Simulation summary

Q: What does r²SCAN give for rhombohedral Ta2Zn4N [R-3m]?
A: The unit cell volume (hexagonal axes) is 297.4 Å³ and the number of atoms in the cell is 21.

Task: estimate the r²SCAN result for monoclinic Y2Pd2Al [C2/c].
Answer: cell volume (Z = 4) 417.0 Å³ and volume per atom 20.85 Å³

Q: What does MACE-MPA-0 (machine-learned potential) give for rhombohedral La2PtAl [R3m]?
A: The unit cell volume (hexagonal axes, Z = 3) is 304.1 Å³.

Q: What does LDA give for GaBAsSb [Pmm2]?
A: The cell volume (4 atoms) is 79.23 Å³ and the volume per atom is 19.81 Å³.

Q: What does GFN1-xTB (tight binding) give for zinc-blende GaAs [F-43m]?
A: The unit cell volume is 192.6 Å³, the number of atoms in the cell is 8 and the volume per atom is 24.08 Å³.

Q: What does LDA give for In5NSb4 [R3m]?
A: The unit cell volume (hexagonal axes, 30 atoms) is 901.6 Å³.

Task: estimate the r²SCAN result for tetragonal CaPdN [P4/mmm].
Answer: cell volume V (3 atoms) 48.78 Å³ and volume per atom 16.26 Å³

Q: What does PBEsol give for rhombohedral Ti3Cd2 [R-3m]?
A: The unit cell volume (hexagonal axes) is 269.2 Å³, the number of formula units Z is 3 and the volume per atom is 17.95 Å³.

Task: estimate the rVV10 result for hexagonal UFe6Ge6 [P6/mmm] (remark: doubtful).
Answer: volume of the unit cell 188.1 Å³, number of atoms in the cell 13 and volume per atom 14.47 Å³

Q: What does HSE06 give for rhombohedral MgPb2Zn2S5 [R3m]?
A: The volume of the unit cell (hexagonal axes) is 611.2 Å³ and the number of formula units Z is 3.

Q: What does optB86b-vdW give for MnFeNi6 [P4/mmm]?
A: The conventional cell volume is 87.55 Å³ and the number of atoms in the cell is 8.

Task: estimate the vdW-DF2 result for orthorhombic Nb2WMo [Pmmm].
Answer: volume of the unit cell 71.62 Å³ and number of formula units Z 1

Task: estimate the PBEsol result for orthorhombic In2GaBP4 [Aem2].
Answer: unit cell volume 637.2 Å³ and number of atoms in the cell 32

Q: What does r²SCAN give for monoclinic La6Au2C [P2_1/c]?
A: The cell volume (Z = 2) is 544.3 Å³.

Q: What does MS1 give for tetragonal BeCd3S4 [I-42m]?
A: The unit-cell volume (16 atoms) is 356.7 Å³.

Task: estimate the r²SCAN result for orthorhombic LiHg2S2I [Cmc2_1].
Answer: unit-cell volume 667.0 Å³ and number of formula units Z 4

Q: What does r2SCANh give for rhombohedral CsK(ClO4)2 [R-3m]?
A: The volume of the unit cell (hexagonal axes) is 616.0 Å³ and the number of formula units Z is 3.

Task: estimate the PBEsol result for orthorhombic TaMo2 [Cmcm].
Answer: volume of the unit cell 192.2 Å³, number of atoms in the cell 12 and volume per atom 16.02 Å³

Q: What does PET-OMAD-S+D3(BJ) (machine-learned potential) give for rock-salt BaTe [Fm-3m]?
A: The unit cell volume (8 atoms) is 319.8 Å³ and the volume per atom is 39.98 Å³.

Q: What does PBE give for hexagonal InP [P6_3/mmc]?
A: The cell volume V is 86.24 Å³, the number of atoms in the cell is 4 and the volume per atom is 21.56 Å³.

Task: estimate the r2SCAN+rVV10 result for orthorhombic BaAl2Se4 [Cccm].
Answer: unit cell volume 800.2 Å³, number of formula units Z 4 and volume per atom 28.58 Å³

Task: estimate the WC result for rhombohedral AuBiS2 [R-3m].
Answer: volume of the unit cell (hexagonal axes) 338.9 Å³ and number of atoms in the cell 12

Task: estimate the r²SCAN result for Mo2NiB2 [P4/mbm].
Answer: volume of the conventional unit cell (10 atoms) 102.8 Å³

Q: What does LAK give for orthorhombic Na2ZnSn2S6 [Fdd2]?
A: The volume of the unit cell (Z = 8) is 2308 Å³.